DFT results

When Zn13Au3 (Amm2, #38) is calculated with r2SCAN meta-GGA, the permittivity at 633 nm (ε1) is -32 and the permittivity at 633 nm (ε2) is 15.

We ran r2SCAN meta-GGA on In5CuRh6 (Cmmm, #65) and found that its permittivity at 633 nm (ε1) is -0.57 and its permittivity at 633 nm (ε2) is 21.

We ran r2SCAN meta-GGA on the (10-10) surface plane of ZnTi6As2 (P-62m, #189) (11.9 Å slab) and found that its surface energy is 2.02 J/m2.

When B11 TiAu (P4/nmm) is calculated with r2SCAN meta-GGA, the vibrational free energy (50 K) is 29 meV/atom, the vibrational free energy (100 K) is 25 meV/atom, the vibrational free energy (200 K) is 4 meV/atom, the vibrational free energy (298 K) is -27 meV/atom, the vibrational free energy (600 K) is -167 meV/atom and the vibrational free energy (1000 K) is -412 meV/atom.

We ran r2SCAN meta-GGA on IrFe4Nb (F-43m, #216) and found that its volume is 13.0 Å³/atom.

When electrons in the conduction band of MoIn2O6 (P42/mnm, #136) is calculated with r2SCAN+SOC, the Seebeck coefficient at 300 K (doping 1e+18 per cm³) is -457 μV/K, the Seebeck coefficient at 300 K (doping 1e+19 per cm³) is -263 μV/K, the Seebeck coefficient at 300 K (doping 1e+20 per cm³) is -102 μV/K and the Seebeck coefficient at 300 K (doping 1e+21 per cm³) is -30 μV/K.

When elpasolite cesium silver bismuth bromide is calculated with r2SCAN+rVV10, the theoretical band gap is 1.60 eV. In the lab, it shows a band gap of 2.19 eV (double perovskite).

When Hf substituting for Ta in KTaO3 (C2/m) (1 in 6) is calculated with r2SCAN meta-GGA (remark: doubtful: two programs disagree under PBEsol), the substitution energy is 1.08 eV.

When In2Ba2Se5 (Pbca, #61) (using the r2SCAN-rVV10 relaxed structure) is calculated with mTASK, the theoretical least direct gap is 3.03 eV.

We ran r2SCAN+U on NaFe(SO4)F·2H2O (P21/m) (remark: without LO-TO splitting) and found that its highest zone-center phonon is 3600 cm-1.

When MgZn3Po4 (P-43m) is calculated with DFT (PBEsol) (remark: without LO-TO splitting), the highest zone-center phonon is 242 cm-1.

When Nb9W (P21/m) is calculated with r2SCAN meta-GGA, the nearest neighbours (Nb–W) is 2.78 Å and the nearest neighbours (Nb–Nb) is 2.82 Å.

We ran HSE06+SOC on hole carriers in Cu2YLaO2Te2 (P4mm, #99) and found that its highest power factor over relaxation time (with a coefficient of at least 100 microvolt per K, 300 K) is 4.7 ×10¹⁰ W/(m K² s) and its highest power factor over relaxation time (with a coefficient of at least 100 microvolt per K, 600 K) is 21 ×10¹⁰ W/(m K² s).

We ran r2SCAN meta-GGA on Ga3AuSr (I4mm, #107) and found that its interband ε2 (0.5 eV) is 44, its interband ε2 (0.75 eV) is 19, its interband ε2 (1 eV) is 21, its interband ε2 (1.25 eV) is 31, its interband ε2 (1.5 eV) is 37 and its interband ε2 (2 eV) is 14.

We ran r2SCAN shifted to the HSE06 gap on IrCoZr2Sb2 (Pm, #6) and found that its theoretical onset above band gap is 0.65 eV, its onset of direct absorption at 10 per μm is 2.41 eV, its direct absorption at 589 nm is 1.4 per μm and its efficiency of an ideal solar cell 0.5 μm thick by direct absorption is 15.0 %.

We ran r2SCAN meta-GGA on Cu5Mg4Sc (P4/mmm, #123) and found that its width of hyperbolic range is 0.00 eV and its mean interband ε2 from 800 to 2500 nm is 33.